Computed values

[DFT (r2SCAN)] Ga9Pt2Y3 in Immm, (123) facet, terminated by 2 Ga, with Ga beneath: outward displacement of the outermost Ga atoms relative to the slab centre = 0.01 Å